DFT results

rev-vdW-DF2 gives the strontium copper germanide SrCuGe3 [#107] a conventional cell volume (10 atoms) of 210.0 Å³ and a volume per atom of 21.00 Å³.